DFT results

ScMn2Al4 [I4/mmm] | r²SCAN | net moment: 0.00 μB per formula unit
RbFeAs2O7 [P21/c, No. 14] | r²SCAN+U | total magnetic moment: 0.00 μB/formula unit